## SrSnSi3O9 in P-6c2, hexagonal
r2SCAN meta-GGA results
ω_max: 1120 cm^-1
average phonon frequency: 482 cm^-1
Debye temperature from the mean phonon frequency: 925 K
maximum phonon gap width Δω_max: 115 cm^-1
zero-point vibrational energy (ZPVE): 89.6 meV/atom
constant-volume specific heat capacity at 298 K: 0.526 J/g·K

## TlSe-type In0.5Ga0.5Te
r²SCAN+rVV10 results
remark: has imaginary modes; may be too low, without LO-TO splitting
ω_max: 227 cm^-1

## Cr23C6 in Fm-3m
r2SCAN meta-GGA results
ω_max: 599 cm^-1
average phonon frequency: 302 cm^-1
Debye temperature from the mean phonon frequency: 580 K
maximum phonon gap width Δω_max: 79 cm^-1
zero-point vibrational energy (ZPVE): 56.2 meV/atom
constant-volume specific heat capacity at 298 K: 0.471 J/g·K

## Y3Ag2Al7 in R-3m
r2SCAN meta-GGA results
ω_max: 407 cm^-1
average phonon frequency: 199 cm^-1
Debye temperature from the mean phonon frequency: 381 K
maximum phonon gap width Δω_max: 15 cm^-1
zero-point vibrational energy (ZPVE): 37.0 meV/atom
constant-volume specific heat capacity at 298 K: 0.409 J/g·K

## YAgSe2 in P212121, orthorhombic
r2SCAN meta-GGA results
ω_max: 229 cm^-1
highest Γ-point LO phonon wavenumber: 229 cm^-1
average phonon frequency: 118 cm^-1
Debye temperature from the mean phonon frequency: 227 K
maximum phonon gap width Δω_max: 0 cm^-1
zero-point vibrational energy (ZPVE): 22.0 meV/atom

## Cs3Sn2Br9 in P-3m1, trigonal
r²SCAN+rVV10 results
remark: may be too low, without LO-TO splitting
ω_max: 208 cm^-1

## MgFeF5 in P21/c, monoclinic
r²SCAN+U results
ω_max: 705 cm^-1
highest Γ-point LO phonon wavenumber: 705 cm^-1
average phonon frequency: 299 cm^-1
Debye temperature from the mean phonon frequency: 574 K
maximum phonon gap width Δω_max: 0 cm^-1
zero-point vibrational energy (ZPVE): 55.7 meV/atom

## MgMn5O8 in I-4m2, tetragonal
r²SCAN+U results
ω_max: 697 cm^-1
highest Γ-point LO phonon wavenumber: 697 cm^-1
average phonon frequency: 369 cm^-1
Debye temperature from the mean phonon frequency: 708 K
maximum phonon gap width Δω_max: 0 cm^-1
zero-point vibrational energy (ZPVE): 68.7 meV/atom

## Sr2ZnPN in P21/m, monoclinic
r2SCAN meta-GGA results
ω_max: 638 cm^-1
highest Γ-point LO phonon wavenumber: 638 cm^-1
average phonon frequency: 206 cm^-1
Debye temperature from the mean phonon frequency: 396 K
maximum phonon gap width Δω_max: 185 cm^-1
zero-point vibrational energy (ZPVE): 38.4 meV/atom

## TiNb(PO4)3 in R3c, rhombohedral
r2SCAN meta-GGA results
ω_max: 1277 cm^-1
average phonon frequency: 507 cm^-1
Debye temperature from the mean phonon frequency: 972 K
maximum phonon gap width Δω_max: 256 cm^-1
zero-point vibrational energy (ZPVE): 94.2 meV/atom
constant-volume specific heat capacity at 298 K: 0.636 J/g·K

## CaFeOSe in Cmc21, orthorhombic
r2SCAN meta-GGA results
ω_max: 612 cm^-1
highest Γ-point LO phonon wavenumber: 612 cm^-1
average phonon frequency: 229 cm^-1
Debye temperature from the mean phonon frequency: 439 K
maximum phonon gap width Δω_max: 49 cm^-1
zero-point vibrational energy (ZPVE): 42.5 meV/atom

## Sm2SiO4Te in Pbcm
r2SCAN meta-GGA results
ω_max: 970 cm^-1
highest Γ-point LO phonon wavenumber: 963 cm^-1
average phonon frequency: 351 cm^-1
Debye temperature from the mean phonon frequency: 674 K
maximum phonon gap width Δω_max: 235 cm^-1
zero-point vibrational energy (ZPVE): 65.3 meV/atom

## ordered Mg0.5Zn0.5Te in Pna21, orthorhombic
r²SCAN+rVV10 results
ω_max: 278 cm^-1
highest Γ-point LO phonon wavenumber: 278 cm^-1
average phonon frequency: 143 cm^-1
Debye temperature from the mean phonon frequency: 275 K
maximum phonon gap width Δω_max: 54 cm^-1
zero-point vibrational energy (ZPVE): 26.7 meV/atom

## C10H8MnO6 in C2/c
r²SCAN+rVV10 results
ω_max: 3209 cm^-1
average phonon frequency: 1018 cm^-1
Debye temperature from the mean phonon frequency: 1952 K
maximum phonon gap width Δω_max: 1364 cm^-1
zero-point vibrational energy (ZPVE): 189.2 meV/atom
constant-volume specific heat capacity at 298 K: 0.937 J/g·K

## FrZnI3 in Cmc21, orthorhombic
r²SCAN+rVV10 results
ω_max: 211 cm^-1
highest Γ-point LO phonon wavenumber: 211 cm^-1
average phonon frequency: 78 cm^-1
Debye temperature from the mean phonon frequency: 149 K
maximum phonon gap width Δω_max: 35 cm^-1
zero-point vibrational energy (ZPVE): 14.5 meV/atom

## BaNiMo2O8 in R-3, rhombohedral
r²SCAN+U results
ω_max: 913 cm^-1
highest Γ-point LO phonon wavenumber: 909 cm^-1
average phonon frequency: 363 cm^-1
Debye temperature from the mean phonon frequency: 697 K
maximum phonon gap width Δω_max: 381 cm^-1
zero-point vibrational energy (ZPVE): 67.6 meV/atom

## SrCaMgBi2 in Cmc21, orthorhombic
r²SCAN+rVV10 results
ω_max: 272 cm^-1
highest Γ-point LO phonon wavenumber: 256 cm^-1
average phonon frequency: 121 cm^-1
Debye temperature from the mean phonon frequency: 232 K
maximum phonon gap width Δω_max: 0 cm^-1
zero-point vibrational energy (ZPVE): 22.5 meV/atom

## CdZn2O3 in Cc, monoclinic
r2SCAN meta-GGA results
ω_max: 548 cm^-1
highest Γ-point LO phonon wavenumber: 543 cm^-1
average phonon frequency: 296 cm^-1
Debye temperature from the mean phonon frequency: 567 K
maximum phonon gap width Δω_max: 110 cm^-1
zero-point vibrational energy (ZPVE): 55.0 meV/atom

## MgIn2F8 in C2/m, monoclinic
r2SCAN meta-GGA results
ω_max: 691 cm^-1
highest Γ-point LO phonon wavenumber: 691 cm^-1
average phonon frequency: 284 cm^-1
Debye temperature from the mean phonon frequency: 545 K
maximum phonon gap width Δω_max: 65 cm^-1
zero-point vibrational energy (ZPVE): 52.8 meV/atom

## xenotime HoPO4
r2SCAN meta-GGA results
ω_max: 1189 cm^-1
highest Γ-point LO phonon wavenumber: 1189 cm^-1
average phonon frequency: 481 cm^-1
Debye temperature from the mean phonon frequency: 923 K
maximum phonon gap width Δω_max: 300 cm^-1
zero-point vibrational energy (ZPVE): 89.5 meV/atom

## TlLuSe2 in R-3m, rhombohedral
r²SCAN+rVV10 results
ω_max: 201 cm^-1
highest Γ-point LO phonon wavenumber: 201 cm^-1
average phonon frequency: 103 cm^-1
Debye temperature from the mean phonon frequency: 198 K
maximum phonon gap width Δω_max: 9 cm^-1
zero-point vibrational energy (ZPVE): 19.2 meV/atom

## AuF in P21/m, monoclinic
r²SCAN+rVV10 results
remark: may be too low, without LO-TO splitting
ω_max: 428 cm^-1

## YC2 in C2/m, monoclinic
r2SCAN meta-GGA results
ω_max: 1774 cm^-1
average phonon frequency: 468 cm^-1
Debye temperature from the mean phonon frequency: 898 K
maximum phonon gap width Δω_max: 446 cm^-1
zero-point vibrational energy (ZPVE): 87.0 meV/atom
constant-volume specific heat capacity at 298 K: 0.468 J/g·K

## vacancy-ordered double perovskite Cs2ZrCl6
r²SCAN+rVV10 results
ω_max: 344 cm^-1
highest Γ-point LO phonon wavenumber: 343 cm^-1
average phonon frequency: 139 cm^-1
Debye temperature from the mean phonon frequency: 267 K
maximum phonon gap width Δω_max: 91 cm^-1
zero-point vibrational energy (ZPVE): 25.9 meV/atom

## NiTi3V2(PO4)6 in R3, rhombohedral
r²SCAN+U results
ω_max: 1291 cm^-1
highest Γ-point LO phonon wavenumber: 1291 cm^-1
average phonon frequency: 497 cm^-1
Debye temperature from the mean phonon frequency: 952 K
maximum phonon gap width Δω_max: 214 cm^-1
zero-point vibrational energy (ZPVE): 92.3 meV/atom

## Ag2CdSiTeS3 in Cm
r2SCAN meta-GGA results
ω_max: 523 cm^-1
highest Γ-point LO phonon wavenumber: 523 cm^-1
average phonon frequency: 182 cm^-1
Debye temperature from the mean phonon frequency: 349 K
maximum phonon gap width Δω_max: 95 cm^-1
zero-point vibrational energy (ZPVE): 33.8 meV/atom

## BaP3 in C2/m, monoclinic
r2SCAN meta-GGA results
remark: may be too low, without LO-TO splitting
ω_max: 436 cm^-1

## NbF4 in I4/mmm, tetragonal
r²SCAN+rVV10 results
ω_max: 760 cm^-1
highest Γ-point LO phonon wavenumber: 760 cm^-1
average phonon frequency: 285 cm^-1
Debye temperature from the mean phonon frequency: 546 K
maximum phonon gap width Δω_max: 157 cm^-1
zero-point vibrational energy (ZPVE): 53.0 meV/atom

## epsilon-Co3N
r2SCAN meta-GGA results
ω_max: 608 cm^-1
average phonon frequency: 284 cm^-1
Debye temperature from the mean phonon frequency: 545 K
maximum phonon gap width Δω_max: 170 cm^-1
zero-point vibrational energy (ZPVE): 52.9 meV/atom
constant-volume specific heat capacity at 298 K: 0.437 J/g·K

## Ag2MnS3 in Cc, monoclinic
r2SCAN meta-GGA results
ω_max: 378 cm^-1
average phonon frequency: 164 cm^-1
Debye temperature from the mean phonon frequency: 314 K
maximum phonon gap width Δω_max: 47 cm^-1
zero-point vibrational energy (ZPVE): 30.5 meV/atom
constant-volume specific heat capacity at 298 K: 0.380 J/g·K

## BaAuSeF in Cmme, orthorhombic
r2SCAN meta-GGA results
ω_max: 318 cm^-1
highest Γ-point LO phonon wavenumber: 318 cm^-1
average phonon frequency: 130 cm^-1
Debye temperature from the mean phonon frequency: 249 K
maximum phonon gap width Δω_max: 28 cm^-1
zero-point vibrational energy (ZPVE): 24.2 meV/atom

## CoGe2 in I4/mcm, tetragonal
r2SCAN meta-GGA results
ω_max: 323 cm^-1
average phonon frequency: 166 cm^-1
Debye temperature from the mean phonon frequency: 319 K
maximum phonon gap width Δω_max: 0 cm^-1
zero-point vibrational energy (ZPVE): 30.9 meV/atom
constant-volume specific heat capacity at 298 K: 0.346 J/g·K